Computed values

[r2SCAN+rVV10] La8As4Se3S (R-3m, rhombohedral): elastic constant (C11) = 130 GPa, elastic constant (C12) = 39.9 GPa, elastic constant (C13) = 56.1 GPa, elastic constant (C33) = 108 GPa, elastic constant (C44) = 61.0 GPa, elastic constant (C14) = -23.7 GPa
[r2SCAN] ZnPd6Ba2B (R-3m, rhombohedral): field gradient Vzz (B) = -0.24 ×10²¹ V/m², field gradient's asymmetry (B) = 0.00, quadrupole coupling size (B) = 0.239 MHz, highest NQR line (B) = 0.120 MHz
[r2SCAN+rVV10 with HSE06 band edges] GaCuTeSe (Cc, monoclinic), missing Cu atom, growth conditions most conducive to defect formation: formation energy with Fermi level in mid gap = -0.23 eV
[r2SCAN+D3(BJ)] Zn2Ca2SrBaTe6 (Amm2, orthorhombic): hole mass (harmonic mean over directions) = 0.401 m_e, highest zone-centre vibration of the computed cell = 208.4 cm⁻¹, energy of mixing from BaCaZnTe3 and SrCaZnTe3 in the Cmcm structure = 2.426 meV/atom
[r2SCAN] InAuAg2 (I-4m2, tetragonal): electrons per atom (filled shells, Ag 4d) = 9.8, band centre from the Fermi level (filled shells, Ag 4d) = -5.06 eV, electrons per atom (filled shells, Au 5d) = 9.7, band centre from the Fermi level (filled shells, Au 5d) = -4.78 eV, electrons per atom (filled shells, In 5s) = 1.4, band centre from the Fermi level (filled shells, In 5s) = -6.07 eV
[MACE-MPA-0 (machine-learned potential)] (100)-oriented Pd2Mo surface (Cmcm, orthorhombic), slab thickness = 4.1 Å: surface energy = 1.82 J/m²
[r2SCAN] InZn6Ag6 (Immm, orthorhombic): elastic constant (C11) = 149 GPa, elastic constant (C12) = 70.0 GPa, elastic constant (C13) = 65.8 GPa, elastic constant (C22) = 154 GPa, elastic constant (C23) = 65.0 GPa, elastic constant (C33) = 134 GPa
[r2SCAN] rutile tin dioxide, Ga-on-Sn substitution: transition level above valence band (0/-1) = 0.15 eV
[LDA] Al2ZrSc9 (P4/mmm, tetragonal), neutral Al antisite on the Sc site (site 3 of 4), 24-site supercell: density of states within about 0.4 eV of the Fermi level = 1.298 states/eV per atom
[r2SCAN+rVV10 with HSE06 band edges] cubic TiN(100) contact on monoclinic MgV2O6(201) (remark: this method failed a lab check: a barrier's change between two metals on one substrate): electron barrier = 0.45 eV, hole barrier = 3.53 eV
[r2SCAN] CaPd2Al (Pmmn): states at the Fermi level per eV per atom of its element (Ca 3d) = 0.17, states at the Fermi level per eV per atom of its element (Pd 4d) = 0.12, states at the Fermi level per eV per atom of its element (Al 3p) = 0.50
[r2SCAN] NiBiIO6 (P-31c, trigonal), 300 K: cubic forces at classical thermal displacements percent of harmonic = 14, four phonon percent of heat carrying phonons scattering = 7, tunnelling percent of conductivity = 7